Simulation summary

monoclinic ZrTi4C5 (space group #12) was studied in r2SCAN meta-GGA, where its shear modulus of elasticity equals 181 GPa and its elastic modulus equals 438 GPa.

Within r2SCAN meta-GGA, Co2FeAl (space group Fm-3m) is found to have a compression modulus of 204 GPa.

Within r²SCAN+rVV10, monoclinic Na2Al2Sb3 (space group #14) is found to have an energy above the convex hull of 1 meV atom⁻¹, a cohesive energy of 2.98 eV per atom, a volumetric mass density of 3.97 g/cc and a formation energy per atom including spin-orbit coupling of -0.386 eV per atom.

Within HSE06 hybrid DFT, a neutral In vacancy (site 1 of 7) in In7N6As (space group P1) (28-atom cell, from the pure elements) (remark: doubtful: it includes the strain energy of another functional's geometry) is found to have a formation enthalpy of 1.83 eV.

hexagonal AgMnS2 (space group #194) was studied in MACE-MPA-0 (machine-learned potential), where its compression modulus equals 42 GPa.

Within r²SCAN+rVV10 with HSE06 band edges, rutile-type ruthenium dioxide (100) on top of rhombohedral NaTlO2(10-14) (remark: this method failed a lab check: a barrier's change between two metals on one substrate) is found to have a barrier height ΦBn of 0.344 eV and a barrier height ΦBp of 1.48 eV.

Electrons in tetragonal Cu2GaBS4 (space group #82) was studied in r²SCAN + spin-orbit coupling, where its thermoelectric power (TEP) at 300 K with doping of 1e+18 per cubic centimetre equals -499 uV/K, its thermoelectric power (TEP) at 300 K with doping of 1e+19 per cubic centimetre equals -305 uV/K, its thermoelectric power (TEP) at 300 K with doping of 1e+20 per cubic centimetre equals -139 uV/K and its thermoelectric power (TEP) at 300 K with doping of 1e+21 per cubic centimetre equals -56 uV/K.

Within r2SCAN meta-GGA, Mn5Al (space group Cmmm) is found to have a bandwidth of hyperbolic dispersion of 0.00 eV and an avg. Im ε_inter for λ from 800 to 2500 nm of 37.